Computed values

Br2 Cu1 [C2/m] was studied in r2SCAN+rVV10 shifted to the HSE06 gap, where its refractive index at long wavelengths equals 2.32, its electronic permittivity equals 5.37, its refractive index at 589 nm equals 3.02, its birefringence at long wavelengths equals 0.728, its birefringence at 589 nm equals 1.708 and its onset of direct absorption at 1 per μm equals 2.28 eV.
Pt1 S8 Sn1 Zr2 [P3m1] (on the lattice of Ti2SnPtS8) was studied in rVV10, where its lowest optical phonon at the zone centre (negative if imaginary) equals 24.09 cm⁻¹.
Within r²SCAN, Mg1 Pd2 [C2/m] is found to have a shear modulus of 41.9 GPa, a Young's modulus of 113 GPa, a Poisson ratio of 0.35, a density of 8.54 g/cm³, a hydrostatic bulk modulus of 128 GPa and a universal anisotropy index of 3.5.
Ir1 Pt5 Ti2 [Pbam] was studied in r²SCAN, where its mean Bader charge (Ti) equals 1.69 e, its mean Bader charge (Ir) equals -0.48 e and its mean Bader charge (Pt) equals -0.58 e.
SrZnSi [P63/mmc] was studied in r²SCAN, where its superconducting temperature at other mu star (0.10) equals 0.00 K and its superconducting temperature at other mu star (0.16) equals 0.00 K.
double perovskite Sr₂InIrO₆ was studied in r²SCAN, where its bulk modulus equals 158 GPa.
Cs1 Li2 P1 [R3̄m] was studied in r2SCAN+rVV10, where its hole mass (in the ab plane) equals 0.47 m_e and its hole mass (along c) equals 8.8 m_e.
Within r2SCAN shifted to the HSE06 gap + spin-orbit coupling, Bi1 Ca3 Te1 [Cmce] is found to have a refractive index at 589 nm (along a) of 3.05, a refractive index at 589 nm (along b) of 3.61 and a refractive index at 589 nm (along c) of 3.51.
Within r2SCAN+rVV10, Cs3 Na1 Np3 S8 [R3̄m] is found to have an other spins edge below the valence band top of 0.04 eV and an other spins edge above the conduction band bottom of 0.12 eV.
CaV2Ir2 [I4/mmm] was studied in r²SCAN, where its reflectance (450 nm) equals 40 %, its reflectance (550 nm) equals 48 %, its reflectance (633 nm) equals 48 % and its reflectance (650 nm) equals 47 %.
Ca1 Cd2 Cl6 [R3] was studied in HSE06, where its calculated band gap equals 5.0 eV.
Within G0W0+BSE, F8 Ga2 Hf1 [C2/m] is found to have a binding energy of the lowest direct exciton of 1.141 eV, an energy of the lowest bright exciton of 6.128 eV and a refractive index at 589 nm with excitons of 1.628.
Within r²SCAN, Ba2PbS3 [P-3m1] is found to have a volume of 31 Å³ per atom.
Within HSE06, Ag2 Ba1 Se4 Si1 [I4̄2m] (+1.5% biaxial strain in the (001) plane) is found to have a lowest optical phonon at the zone centre (negative if imaginary) of 14.03 cm⁻¹.
Within r²SCAN, Co1 Fe1 Zr2 [P4/mmm] is found to have a mean Bader charge (Zr) of 1.30 e, a mean Bader charge (Fe) of -1.29 e and a mean Bader charge (Co) of -1.31 e.
Within r2SCAN+rVV10, monoclinic HfSe₃(001) covered by hexagonal YSi₂(101̄0) (remark: this method failed a lab check: work of separation) is found to have a work of separation of 0.45 J/m².